DFT results

Ba5Zn2(BO3)4F2 [C2/c] by HSE06 hybrid DFT → ε_inf 2.91, refractive index (RI) 1.70, birefringence Δn 0.038, normal-incidence reflectance below the band gap 0.068, electronic polarisability 33.6 Å³ per formula unit
monoclinic MnSc2Se2S2 [#8] by HSE06 hybrid DFT → ε_inf 7.18, refractive index (RI) 2.68, birefringence Δn 0.159, normal-incidence reflectance below the band gap 0.208, electronic polarisability 24.3 Å³ per formula unit